Calculated properties

Zn4B6O12S [I-43m]; r2SCAN meta-GGA; highest polar LO phonon frequency 1150 cm⁻¹
Ba2La2O5 [P-3m1]; r²SCAN+rVV10; magnetic moment per atom 0.0 μB per atom
ordered Mg0.5Cd0.5SnP2 [I-4]; HSE06 hybrid DFT; theoretical band gap E_g 1.7 eV
Tl2LaPrS4 [P2/m]; r²SCAN+rVV10; effective mass of holes along c* 0.27 m_e; hole effective mass along the b axis 0.53 m_e; effective hole mass parallel to a 0.54 m_e
AgCoSe2 [C2/m]; B3PW91; theoretical band gap E_g 0.9 eV
Na2CeSbTe4 [P2/m]; r²SCAN+rVV10; occupation n_5d per Ce atom 1.8; occupation n_4f per Ce atom 1.2; Ce 4f-band center vs. VBM (occupied states) -0.17 eV; occupation n_5s per Sb atom 2.0; Sb 5s-band center vs. VBM (occupied states) -9.01 eV; occupation n_5p per Sb atom 2.6
ZnGa6Sn [P-1]; r2SCAN meta-GGA; shortest Zn–Ga distance 2.58 Å; first-neighbor distance r(Ga–Ga) 2.69 Å; shortest Ga–Sn distance 2.90 Å
K3BrCl2 [P-3m1]; diffusion Monte Carlo on cohesion (with LDA's fixed nodes, against r²SCAN); DMC correction to the cohesive energy 0.06 eV/atom
AlGaN (Al fraction 0.625)/AlGaN (Al fraction 0.25) heterostructure on In0.125Al0.875N(0001); HSE06 with spin–orbit coupling (remark: this method failed a lab check: barrier for holes); valence band offset ΔE_v (positive if lower in Al0.25Ga0.75N) -0.217 eV
LaSe2 [I4/mmm]; r²SCAN+rVV10; mean atomic volume 26 Å³ per atom
CuAl [Pnma]; r2SCAN meta-GGA (remark: metallic, and in good metals electrons carry most of the heat); κ_el at room temperature from the Wiedemann–Franz relation 120 W/mK; ratio of bulk to shear moduli (K/G) 1.95; speed of sound (longitudinal) 6.07 km s⁻¹; sound velocity v_T (shear mode) 3.35 km s⁻¹; average speed of sound 3.73 km s⁻¹; Debye temperature (Θ_D) 469 K; amorphous limit of the lattice thermal conductivity 1.3 W/mK
half-Heusler ScPdSb, self-localized hole; r2SCAN meta-GGA (remark: no self-trapped carrier was found); trapping energy E_trap 0.00 eV
FeGeN2 [P63/mmc]; PET-OMat-S (machine-learned potential); frequency of the lowest Γ-point optical mode (negative values denote imaginary frequencies) 80.25 cm⁻¹
CoAlSi [P21/m]; PBEsol+DMFT at 600 K with a fixed double counting, paramagnetic; DMFT bandgap E_g in the PM phase 0.0 eV; DFT+DMFT mass enhancement factor 1.19; γ_DMFT per f.u. 4.2 mJ/(mol K²); largest DMFT instantaneous on-site magnetic moment (z component) 1.30 μB; DMFT long-time local moment along one axis in the paramagnetic state, maximum over sites 0.09 μB
GaSiTe3 [P-31m], for T = 300 K; r²SCAN+rVV10; grain-interior phonon thermal conductivity parallel to a at 100 nm grain size 1.2 W/mK; b-axis κ_ph within one 100 nm crystallite 1.2 W/mK; lattice thermal conductivity along the c axis within a single 100 nm grain 0.39 W/mK
Zn2Mn2Nb2O9 [P-3c1]; HSE06 hybrid DFT; theoretical band gap E_g 3.2 eV
Ni3Pd2Cu [P-3m1], under 3 GPa; DFT-LDA; magnetic moment per atom 0.4 μB per atom
P63mc BeO(11-20) on Pnnm CaBr2(110); r²SCAN+rVV10; W_sep 0.25 J/m^2; minimum interfacial distance 2.44 Å; interfacial dipole shift 0.00 eV
RuBrF3 [Cmmm]; HSE06 hybrid DFT; theoretical band gap E_g 2.7 eV
VB3 [C2/m], gallium replacing boron (4-fold site), site fraction 1/18; GAM; mean density of states in a window of roughly ±0.4 eV centred on E_F 0.219 states/eV per atom
ordered Ta0.5Nb0.5CuSi2 [P4mm]; DFT (PBEsol); electrical resistivity at 300 K 28 μΩ-cm
HgSb2F12 [P-1]; r²SCAN+rVV10; E_f -2.3 eV/atom
F-43m CdS(110) on I-42d CdSnP2(110); r²SCAN+rVV10 with HSE06 band edges; valence band offset ΔE_v (positive if lower in CdSnP2) -0.953 eV; conduction band offset ΔE_c (positive if lower in CdSnP2) -0.0421 eV
olivine-type NaTbGeO4, for T = 300 K; r2SCAN meta-GGA; cubic anharmonicity of the forces at classical thermal amplitudes as a percentage of the harmonic term 16; percent 4-phonon contribution to τ⁻¹ of heat-carrying phonons 5; percent of lattice heat conduction due to interband phonon tunneling 7